First-principles data

DFT-r2SCAN gives Ca3Ga2Ge4O14 (C2) a Debye-averaged speed of sound of 3.40 km s⁻¹, a maximum speed of sound in any direction of 7.29 km s⁻¹, a minimum acoustic velocity v_min over all propagation directions of 2.51 km s⁻¹, a polycrystalline acoustic impedance of 28.3 MRayl and a κ_min (Cahill, 300 K) of 1.09 W m-1 K-1.